Calculated properties

Cu6GaSi in Pmm2 / DFT-r2SCAN / mean Cu Bader volume: 11.5 Å^3 / mean Ga Bader volume: 12.6 Å^3 / mean Si Bader volume: 13.4 Å^3
TaMnNi2 in P4/mmm / DFT-r2SCAN / mean Ta Bader volume: 13.3 Å^3 / mean Mn Bader volume: 11.3 Å^3 / mean Ni Bader volume: 12.7 Å^3
CsTlSiTeSe2 in C2/m / r2SCAN+rVV10 / mean Cs Bader volume: 38.5 Å^3 / mean Tl Bader volume: 34.3 Å^3 / mean Si Bader volume: 11.5 Å^3 / mean Te Bader volume: 42.6 Å^3 / mean Se Bader volume: 40.5 Å^3
CuC3N3H4Br in P-1 / r2SCAN+rVV10 / mean Cu Bader volume: 14.3 Å^3 / mean C Bader volume: 8.4 Å^3 / mean N Bader volume: 11.7 Å^3 / mean H Bader volume: 5.8 Å^3 / mean Br Bader volume: 37.6 Å^3